cubic Li2MgSi (No. 215) / r²SCAN / modulus of rigidity (G) 42.5 GPa / modulus of elasticity in tension 98.0 GPa / ν 0.15 / density 1.72 g/cm^3 / bulk modulus 46.9 GPa / universal anisotropy index (5G_V/G_R + K_V/K_R − 6) 1.1
tetragonal TiTaWAl (No. 99) / r²SCAN / modulus of rigidity (G) 78.1 GPa / modulus of elasticity in tension 204 GPa / ν 0.31 / density 11.1 g/cm^3 / bulk modulus 177 GPa / universal anisotropy index (5G_V/G_R + K_V/K_R − 6) 0.14
Ti2Bi (I41/acd) / r²SCAN / modulus of rigidity (G) 31 GPa / modulus of elasticity in tension 81 GPa
orthorhombic SnO2 (No. 60) / r²SCAN / modulus of rigidity (G) 96 GPa / modulus of elasticity in tension 248 GPa [expt.: SnO2 (P42/mnm): Young's modulus = 230 GPa (typical, dense ceramic); SnO2 (cassiterite (rutile structure), P42/mnm): shear modulus = 101.8 GPa (298 K, isotropic average)]